Simulation summary

Calculations on Al2SiO4(OH)2 (Pnma) with AM05 yield a volume of the unit cell of 360.4 Å³, a number of atoms in the cell of 44 and a volume per atom of 8.190 Å³. With r²SCAN, we obtain for TlCu3S2 (Pbcn) a volume of the unit cell (24 atoms) of 459.4 Å³. Calculations on Ca2NiPtGa (#44) with MACE-MPA-0 (machine-learned potential) yield a volume of the unit cell of 206.6 Å³, a number of formula units Z of 2 and a volume per atom of 20.66 Å³. Calculations on Cu3Ge (#187) with MACE-MPA-0 (machine-learned potential) yield a volume of the unit cell of 53.64 Å³, a number of atoms in the cell of 4 and a volume per atom of 13.41 Å³.